First-principles data

At the PBEsol+DMFT at 600 K, paramagnetic level, K2NiF4-type Ba2RuO4 [I4/mmm] shows a m*/m_band (DMFT) of 2.60, a γ per formula unit (DMFT) of 25.2 mJ/(mol K²), a max. local √⟨m_z²⟩ (DMFT) of 1.86 Bohr magnetons, a largest long-lived local moment along one axis in paramagnetic DMFT of 1.22 Bohr magnetons and a DMFT band gap in the paramagnetic phase of 0.0 eV.
At the HSE level, Y on Ba's site in BaTi2F10 [C2/c] (remark: further charges may be stable) shows a (+/0) thermodynamic transition level above the valence band edge of 5.13 eV and a (+/0) thermodynamic transition level below the conduction band edge of 1.07 eV.